AlAs0.375P0.625/GaAs0.125P0.875 on GaAs(001); HSE06 with spin–orbit coupling; band offset CBM(GaAs₀.₁₂₅P₀.₈₇₅) − CBM(AlAs₀.₃₇₅P₀.₆₂₅) 0.258 eV; band offset VBM(AlAs₀.₃₇₅P₀.₆₂₅) − VBM(GaAs₀.₁₂₅P₀.₈₇₅) -0.538 eV; theoretical band gap of AlAs₀.₃₇₅P₀.₆₂₅ 1.90 eV; theoretical band gap of GaAs₀.₁₂₅P₀.₈₇₅ 1.61 eV